crystal; space group; functional; result
B2Co2N3Y3; #139; DFT-r2SCAN; "field gradient Vzz (Co) 3.64 ×10²¹ V/m²; field gradient's asymmetry (Co) 0.00; quadrupole coupling size (Co) 37.0 MHz; highest NQR line (Co) 7.93 MHz; field gradient Vzz (B) -0.75 ×10²¹ V/m²; field gradient's asymmetry (B) 0.00"
intermetallic VRh4CuGa2; #123; DFT-r2SCAN; "field gradient Vzz (Cu) 0.23 ×10²¹ V/m²; field gradient's asymmetry (Cu) 0.58; quadrupole coupling size (Cu) 1.22 MHz; highest NQR line (Cu) 0.644 MHz"
PtAgSb6 (platinum silver antimonide); #12; r²SCAN+rVV10; field gradient Vzz (Ag) 2.72 ×10²¹ V/m²
La3TiBi5; P63/mcm; r²SCAN+rVV10; "field gradient Vzz (La) 2.59 ×10²¹ V/m²; field gradient's asymmetry (La) 0.95; quadrupole coupling size (La) 12.9 MHz; highest NQR line (La) 2.49 MHz; field gradient Vzz (Ti) -3.47 ×10²¹ V/m²; field gradient's asymmetry (Ti) 0.00"
AgO8P2Sr2; #12; DFT-r2SCAN; "field gradient Vzz (P) -2.07 ×10²¹ V/m²; field gradient's asymmetry (P) 0.97"
intermetallic NiRh2Zn4; #139; DFT-r2SCAN; "field gradient Vzz (Ni) 0.06 ×10²¹ V/m²; field gradient's asymmetry (Ni) 0.00; quadrupole coupling size (Ni) 0.227 MHz; highest NQR line (Ni) 0.113 MHz; field gradient Vzz (Rh) -3.06 ×10²¹ V/m²; field gradient's asymmetry (Rh) 0.96"
intermetallic Ti4TaIr; #12; DFT-r2SCAN; "field gradient Vzz (Ta) 9.18 ×10²¹ V/m²; quadrupole coupling size (Ta) 703 MHz; highest NQR line (Ta) 150 MHz"
Sc3Rh2Si2; Pbcm; DFT-r2SCAN; "field gradient Vzz (Rh) 13.1 ×10²¹ V/m²; field gradient's asymmetry (Rh) 0.39"